Computed values

When unstrained V (bcc, Im-3m) is measured, the resistivity is 20 μΩ cm (300 K). PBEsol gives body-centered cubic V (+1.5% [111] uniaxial strain, lateral dimensions fixed) an electrical resistivity at 300 K of 25.9 μΩ cm.
r2SCAN gives Ni8AlSi2 (Immm) an E_form of -0.42 eV/atom.
HSE06 gives CdRuCaH6 (Cm) (at the lattice parameters of BaRuCdH6) a theoretical min. direct gap of 2.636 eV.
HSE06 gives the (102) facet of BeMgTe2 (I-42d) (top layer Te, then Mg2Be2Te2, from the bulk band edges) an E_vac − E_CBM of 3.11 eV.
r2SCAN+rVV10 predicts that Zn3CrP4 (Pca21) has a total magnetic moment per atom of 0.00 μ_B/atom.
r2SCAN+rVV10 gives ThCaK2Se4 (P2/m) (temp. 300 K) a κ_L along a of 2.4 W/m·K, a b-direction phonon thermal conductivity k_ph of 3.9 W/m·K and a lattice thermal conductivity along the c axis of 1.8 W/m·K.
PBEsol predicts that Pb2ClF5 (I4mm) has an average volume per atom of 24.3 Å3/atom.
r2SCAN+rVV10 gives Ge0.5Se0.5 glass (remark: a learned potential made the glass) an average BEC of Ge of 2.01 e and an average BEC of Se of -2.01 e.
r2SCAN+rVV10 with HSE06 band edges predicts that Nb on W's site in WMoSe4 (P-6m2) (in the growth that favours it most) has an E_form at the VBM (q = 0) of 0.39 eV and an E_form at the VBM (q = -1) of 0.48 eV.
r2SCAN gives Zn5PdTi4 (P4/mmm) a plasma energy ħω_p of 2.29 eV, a root-mean-square Fermi velocity of 2.76 ×10⁵ m/s, a ρ_0λ product of 27.2 ×10⁻¹⁶ Ω m², a minimum plasma frequency of 1.21 eV, a maximum plasma energy ħω_p of 2.66 eV and a resistivity–mean free path product along the best axis of 20.5 ×10⁻¹⁶ Ω m².
r2SCAN predicts that CdSr3O4 (Pm-3m) has an average volume per atom of 16.1 Å3/atom.
r2SCAN+SOC gives Sr2MnAsO6 (I4/m) an orbital moment μ_L of Mn for spins parallel to the c axis of -0.026 Bohr magnetons.